1. NpAgBr6 (space group C2/m, no. 12): r²SCAN+rVV10 conventional cell volume (Z = 2) 503.2 Å³
2. Sc3In (space group Pm-3m): PET-OMAD-S (machine-learned potential) unit-cell volume 88.52 Å³, number of atoms in the cell 4
3. Hg2Ge2O5 (space group C2, no. 5): DFT-HSE06 unit cell volume 353.5 Å³, number of atoms in the cell 18
4. GaZnTiMg (space group Pmmm, no. 47): DFT-HSE06 unit cell volume (Z = 1) 64.62 Å³, volume per atom 16.16 Å³